Simulation summary

MnScWO6 (space group P42nm) / hybrid DFT (HSE06) / high-frequency relative permittivity 5.18 / refractive index n 2.28 / birefringence 0.211 / reflectance in the transparent region below the gap 0.152 / optical polarizability 14.1 Å³ per formula unit
NdGa3(BO3)4 (space group R32) / DFT (r2SCAN) / high-frequency relative permittivity 3.37 / refractive index n 1.83 / birefringence 0.084 / reflectance in the transparent region below the gap 0.087 / optical polarizability 20.6 Å³ per formula unit / highest polar longitudinal optical phonon frequency 1446 cm^-1
SrLu2O4 (space group Fd-3m) / DFT (r2SCAN) / high-frequency relative permittivity 3.60 / ionic dielectric constant 10.0 / refractive index n 1.90 / birefringence 0.000 / reflectance in the transparent region below the gap 0.096 / optical polarizability 12.3 Å³ per formula unit
MgAl2TeO6 (space group C2/c) / DFT (r2SCAN) / high-frequency relative permittivity 3.66 / ionic dielectric constant 8.19 / refractive index n 1.91 / birefringence 0.081 / reflectance in the transparent region below the gap 0.098 / optical polarizability 12.9 Å³ per formula unit